PBE+D3(BJ) gives In4TeSSe2 (Cm) a cell volume V of 481.3 Å³ and a number of formula units Z of 2.
r2SCAN meta-GGA gives Ba4Au3S (Pm) a cell volume V (Z = 1) of 274.0 Å³.